Calculated properties

Task: estimate the r2SCAN with HSE06 band edges result for a C-on-N substitution (CN) in Hf₂N₂O (P1) (Wyckoff site 1a, x = 0.5, y = 0.26, z = 0.03) (remark: further charges may be stable).
Answer: (3+/-) thermodynamic transition level above the valence band edge 1.09 eV and (3+/-) thermodynamic transition level below the conduction band edge 2.07 eV

Task: estimate the HSE06 result for the (101) facet of Au₂Ti (I4/mmm) (slab thickness = 15.8 Å) (remark: doubtful).
Answer: work function 4.8 eV

Task: estimate the HSE06+SOC result for tritin tetraoxide (Sn₃O₄) (Pbam).
Answer: undoped conductivity σ along lattice vector a divided by scattering time τ at 900 K 8.6e-05 ×10¹⁸ per Ω m s, undoped conductivity σ along lattice vector b divided by scattering time τ at 900 K 0.00014 ×10¹⁸ per Ω m s and conductivity-to-relaxation-time ratio (undoped, c direction, 900 K) 0.00059 ×10¹⁸ per Ω m s

Task: estimate the r2SCAN+rVV10 result for R-3m As(0001) on top of Pm-3m Ca₃SnO(110).
Answer: shortest distance across the interface 2.75 Å and potential step due to the interface dipole 2.29 eV

Task: estimate the r2SCAN+rVV10 result for Ag₂BaI₈Th (P-1).
Answer: shortest Ag–I distance 2.77 Å, shortest Th–I distance 3.05 Å and shortest Ba–I distance 3.40 Å

Q: What does r²SCAN give for Al₃Co₂CuZr₃ (P-62m)?
A: The atomic volume is 16 A^3/atom.

Task: estimate the r²SCAN result for Mg2InPN4 (Pmn21).
Answer: E above hull 8 meV/atom, cohesive energy per atom 4.41 eV atom⁻¹ and D_calc 4.37 g/cm^3

Q: What does PBEsol give for Ir₂MgS₆ (Cmmm)?
A: The calculated energy band gap is 0.0 eV.

Task: estimate the r²SCAN result for DyCuOSe (P4/nmm).
Answer: highest phonon frequency ω_max 607 cm^-1, zone-center wavenumber νLO of the highest longitudinal mode 574 cm^-1, ⟨ωph⟩ 203 cm^-1, ΘD from the first moment of the phonon DOS 390 K, max. phononic bandgap width 149 cm^-1 and vibrational energy at 0 K 37.8 meV/atom

Task: estimate the r²SCAN result for LaMg2Pd2Ga2 (R-3m).
Answer: 4s-projected electron count per Ga site in the occupied bands 1.3, centroid of the occupied Ga 4s PDOS (EF = 0) -6.44 eV, 4p-projected electron count per Ga site in the occupied bands 2.6 and centroid of the occupied Ga 4p PDOS (EF = 0) -2.33 eV

Q: What does HSE06 give for LaLi₃Sb₂ (P-3m1)?
A: The calculated minimum vertical band gap is 1.107 eV.

Task: estimate the r²SCAN result for MoNb₁₄Sn (P4/mmm).
Answer: unscreened free-electron (Drude) plasma energy 5.16 eV, lowest bare plasma energy over all polarisations 5.10 eV, lowest plasmon frequency 11.26 eV, −Re(ε)/Im(ε) at a wavelength of 633 nm 0.37, solar absorptivity of the opaque material 33 % and daylight transmission at 10 nm thickness 21 %

Q: What does LDA give for Ga₄Na (I4/mmm)?
A: The calculated energy band gap is 0.0 eV.

Q: What does HSE06 give for delafossite YCuO2 (R-3m) (-2% uniaxial strain along [11-20])?
A: The calculated minimum vertical band gap is 4.017 eV.

Q: What does HSE06+SOC give for holes in MoNTa (P4/nmm)?
A: The thermoelectric power at 600 K and a carrier density of 1e+18 cm⁻³ is 5 uV/K, the thermoelectric power at 600 K and a carrier density of 1e+19 cm⁻³ is 5 uV/K, the thermoelectric power at 600 K and a carrier density of 1e+20 cm⁻³ is 5 uV/K and the thermoelectric power at 600 K and a carrier density of 1e+21 cm⁻³ is 2 uV/K.

Q: What does r²SCAN give for Na₃VO₄·3H₂O (R3)?
A: The maximum Pockels coefficient r_max is 3.27 pm/V, the maximum electro-optic figure of merit n³r is 13.8 pm/V and the max. EO figure of merit n³r/εr (εr parallel to the field) is 2.09 pm/V.

Q: What does r²SCAN give for europium dihydride (EuH₂) (Pnma)?
A: The centroid of the Eu-projected phonon DOS is 93 cm^-1 and the centroid of the H-projected phonon DOS is 828 cm^-1.

Q: What does optB88-vdW give for TaAu5 (P4/mmm)?
A: The atomic volume is 18 A^3/atom.

Q: What does WC give for L12 Ag₃In?
A: The minimum optical phonon frequency ω_min at the Γ point (imaginary modes negative) is 102.2 cm^-1.

Task: estimate the PBEsol result for Au₃Sn₄ (R-3m).
Answer: D_calc 10.78 g/cm^3, nearest-neighbor distance averaged over all atoms 2.802 Å, a-axis length 4.365 Å, c 29.85 Å and average of the 8 shortest interatomic distances from the Au site 3.032 Å

Q: What does HSE06 give for In₃Zr (I4/mmm) (-1.2% (001) biaxial strain)?
A: The DOS near EF (about ±0.2 eV) is 0.282 states/eV per atom, the ⟨vF⟩ is 7.880 10⁵ m/s, the strain-induced change in total energy is 4.314 meV/atom and the mean in-plane stress (negative in compression) is -2.478 GPa.

Task: estimate the r²SCAN result for AmMoO₅ (P2₁/c).
Answer: E above hull 43 meV/atom, cohesive energy per atom 5.62 eV atom⁻¹, D_calc 7.00 g/cm^3 and SOC-corrected formation energy -2.511 eV atom⁻¹

Q: What does r²SCAN give for FHfN (R-3m)?
A: The Vzz(Hf) is 9.68 ×10²¹ V/m², the (Vxx − Vyy)/Vzz at the Hf site is 0.00, the modulus of the hafnium nuclear quadrupole coupling e²Qq/h is 789 MHz, the highest nuclear quadrupole resonance frequency of hafnium is 169 MHz, the Vzz(N) is -0.42 ×10²¹ V/m² and the (Vxx − Vyy)/Vzz at the N site is 0.00.

Task: estimate the r2SCAN+rVV10 result for K₈Sb₄Sn (Fd-3m).
Answer: K/μ 1.83, longitudinal speed of sound 3.06 km/s, sound velocity vT (shear mode) 1.72 km/s, average sound speed v_avg 1.92 km/s, ΘD 165 K and minimum lattice thermal conductivity 0.30 W m⁻¹ K⁻¹